{"compound": "rhombohedral Nb4MoSe10", "space_group": "R3m", "method": "r2SCAN+rVV10", "energy above hull (E_hull) [meV atom⁻¹]": 11, "atomization energy per atom [eV atom⁻¹]": 4.95, "total density of states (TDOS) at EF [per eV per atom]": 0.32, "γ_bare [mJ/(mol K²)]": 11.1, "crystallographic density Dx [g/cm^3]": 6.31}
{"compound": "RuGa2", "space_group": "I4/mmm", "method": "PET-OMAD-S (machine-learned potential)", "third-law entropy at 298.15 K [J/(mol K)]": 95.19}
{"compound": "tetragonal AcCoGeH", "space_group": "P4/nmm", "method": "DFT (r2SCAN)", "energy above hull (E_hull) [meV atom⁻¹]": 34, "atomization energy per atom [eV atom⁻¹]": 4.21, "total density of states (TDOS) at EF [per eV per atom]": 0.40, "γ_bare [mJ/(mol K²)]": 3.80, "crystallographic density Dx [g/cm^3]": 8.26, "DFT+SOC formation energy [eV atom⁻¹]": -0.590}
{"compound": "D022 VAl3", "method": "PBEsol+DMFT", "electronic specific-heat coefficient γ [mJ/(mol K²)]": 3.192}
{"compound": "grumiplucite (Bi2HgS4)", "method": "r2SCAN+rVV10", "vibrational entropy at 50 K [J/(mol K)]": 51.8, "vibrational entropy at 100 K [J/(mol K)]": 114.8, "vibrational entropy at 200 K [J/(mol K)]": 209.3, "vibrational entropy at 298 K [J/(mol K)]": 273.0, "vibrational entropy at 600 K [J/(mol K)]": 390.6, "vibrational entropy at 1000 K [J/(mol K)]": 478.8}
{"compound": "FeIr8", "space_group": "I4/mmm", "method": "PBEsol+DMFT", "electronic specific-heat coefficient γ [mJ/(mol K²)]": 27.720}
{"compound": "tetragonal Lu5Ga3O", "space_group": "I4/mcm", "method": "DFT (r2SCAN)", "energy above hull (E_hull) [meV atom⁻¹]": 0.0, "atomization energy per atom [eV atom⁻¹]": 4.90, "total density of states (TDOS) at EF [per eV per atom]": 0.13, "γ_bare [mJ/(mol K²)]": 2.79, "crystallographic density Dx [g/cm^3]": 9.55}
{"compound": "tetragonal ScZr2Rh9", "space_group": "P4/mmm", "method": "DFT (r2SCAN)", "energy above hull (E_hull) [meV atom⁻¹]": 2, "atomization energy per atom [eV atom⁻¹]": 6.07, "total density of states (TDOS) at EF [per eV per atom]": 0.91, "γ_bare [mJ/(mol K²)]": 25.7, "crystallographic density Dx [g/cm^3]": 10.61}
{"compound": "CoPt", "system": "(001)-oriented film, around 7 angstroms thick, outermost platinum swapped out for rhodium", "method": "PBEsol+DMFT", "electronic specific-heat coefficient γ [mJ/(mol K²)]": 48.54}
{"compound": "monoclinic Nb2TeS3", "space_group": "Pm", "method": "r2SCAN+rVV10", "isochoric heat capacity CV at T = 50 K [J/(mol K)]": 30.0, "isochoric heat capacity CV at T = 100 K [J/(mol K)]": 74.4, "isochoric heat capacity CV at T = 200 K [J/(mol K)]": 120.0, "isochoric heat capacity CV at T = 298 K [J/(mol K)]": 134.4, "isochoric heat capacity CV at T = 600 K [J/(mol K)]": 145.8, "isochoric heat capacity CV at T = 1000 K [J/(mol K)]": 148.2}
{"compound": "rhombohedral LiYSeS", "space_group": "R3m", "method": "DFT (r2SCAN)", "isochoric heat capacity CV at T = 50 K [J/(mol K)]": 25.2, "isochoric heat capacity CV at T = 100 K [J/(mol K)]": 61.6, "isochoric heat capacity CV at T = 200 K [J/(mol K)]": 87.2, "isochoric heat capacity CV at T = 298 K [J/(mol K)]": 93.6, "isochoric heat capacity CV at T = 600 K [J/(mol K)]": 98.0, "isochoric heat capacity CV at T = 1000 K [J/(mol K)]": 99.2}
{"compound": "rhombohedral Zr3TaTe8", "space_group": "R-3m", "method": "r2SCAN+rVV10", "energy above hull (E_hull) [meV atom⁻¹]": 38, "atomization energy per atom [eV atom⁻¹]": 4.72, "total density of states (TDOS) at EF [per eV per atom]": 0.39, "γ_bare [mJ/(mol K²)]": 11.2, "crystallographic density Dx [g/cm^3]": 6.65, "DFT+SOC formation energy [eV atom⁻¹]": -0.858}
{"compound": "tetragonal RuFe2ZnC", "space_group": "P4/mmm", "system": "under 10 GPa", "method": "PBEsol+DMFT", "electronic specific-heat coefficient γ [mJ/(mol K²)]": 67.55}
{"compound": "orthorhombic MgSn2O3", "space_group": "Pnma", "method": "DFT (r2SCAN)", "vibrational entropy at 50 K [J/(mol K)]": 13.8, "vibrational entropy at 100 K [J/(mol K)]": 42.0, "vibrational entropy at 200 K [J/(mol K)]": 97.2, "vibrational entropy at 298 K [J/(mol K)]": 142.2, "vibrational entropy at 600 K [J/(mol K)]": 236.4, "vibrational entropy at 1000 K [J/(mol K)]": 310.2}
{"compound": "ScHf3N4", "space_group": "Cmmm", "system": "element: Sc", "method": "r2SCAN, harmonic, at constant volume", "isochoric heat capacity at 298 K from r2SCAN harmonic lattice dynamics [J/(mol K)]": 156.0}
{"compound": "orthorhombic RuIrGaAl", "space_group": "Pmmm", "method": "DFT (r2SCAN)", "energy above hull (E_hull) [meV atom⁻¹]": 24, "atomization energy per atom [eV atom⁻¹]": 5.66, "total density of states (TDOS) at EF [per eV per atom]": 0.29, "γ_bare [mJ/(mol K²)]": 2.72, "crystallographic density Dx [g/cm^3]": 12.05, "DFT+SOC formation energy [eV atom⁻¹]": -0.678}
{"compound": "ScMg2Zn3", "space_group": "P4/mmm", "method": "DFT (r2SCAN)", "energy above hull (E_hull) [meV atom⁻¹]": 64, "atomization energy per atom [eV atom⁻¹]": 2.17, "total density of states (TDOS) at EF [per eV per atom]": 0.41, "γ_bare [mJ/(mol K²)]": 5.82, "crystallographic density Dx [g/cm^3]": 4.55}
{"compound": "Zr2TlC MAX phase", "method": "DFT (r2SCAN)", "vibrational entropy at 50 K [J/(mol K)]": 14.0, "vibrational entropy at 100 K [J/(mol K)]": 40.4, "vibrational entropy at 200 K [J/(mol K)]": 84.4, "vibrational entropy at 298 K [J/(mol K)]": 116.8, "vibrational entropy at 600 K [J/(mol K)]": 180.8, "vibrational entropy at 1000 K [J/(mol K)]": 230.4}
{"compound": "tetragonal YFeCoSi2", "space_group": "I-4m2", "method": "DFT (r2SCAN)", "energy above hull (E_hull) [meV atom⁻¹]": 19, "atomization energy per atom [eV atom⁻¹]": 5.22, "total density of states (TDOS) at EF [per eV per atom]": 0.42, "γ_bare [mJ/(mol K²)]": 4.95, "crystallographic density Dx [g/cm^3]": 5.88}
{"compound": "orthorhombic EuAg2", "space_group": "Imma", "method": "DFT (r2SCAN)", "energy above hull (E_hull) [meV atom⁻¹]": 0.0, "atomization energy per atom [eV atom⁻¹]": 2.94, "total density of states (TDOS) at EF [per eV per atom]": 0.45, "γ_bare [mJ/(mol K²)]": 3.15, "crystallographic density Dx [g/cm^3]": 8.40}
{"compound": "orthorhombic SrMg4Zn", "space_group": "Pmma", "method": "DFT (r2SCAN)", "energy above hull (E_hull) [meV atom⁻¹]": 9, "atomization energy per atom [eV atom⁻¹]": 1.79, "total density of states (TDOS) at EF [per eV per atom]": 0.45, "γ_bare [mJ/(mol K²)]": 6.30, "crystallographic density Dx [g/cm^3]": 2.71}
{"compound": "orthorhombic PdSb2", "space_group": "Pnnm", "lab value": "PdSb2 (pyrite, Pa-3): density 8.625 g/cm³ (298 K)", "method": "DFT (r2SCAN)", "energy above hull (E_hull) [meV atom⁻¹]": 0.0, "atomization energy per atom [eV atom⁻¹]": 3.41, "total density of states (TDOS) at EF [per eV per atom]": 0.42, "γ_bare [mJ/(mol K²)]": 2.94, "crystallographic density Dx [g/cm^3]": 8.10, "DFT+SOC formation energy [eV atom⁻¹]": -0.342}
{"compound": "Heusler MgNi2Sn", "method": "DFT (r2SCAN)", "vibrational entropy at 50 K [J/(mol K)]": 13.2, "vibrational entropy at 100 K [J/(mol K)]": 44.8, "vibrational entropy at 200 K [J/(mol K)]": 97.6, "vibrational entropy at 298 K [J/(mol K)]": 133.6, "vibrational entropy at 600 K [J/(mol K)]": 200.8, "vibrational entropy at 1000 K [J/(mol K)]": 251.2}
{"compound": "trigonal MoTaNb2C2", "space_group": "P3m1", "method": "PBEsol+DMFT", "electronic specific-heat coefficient γ [mJ/(mol K²)]": 5.862}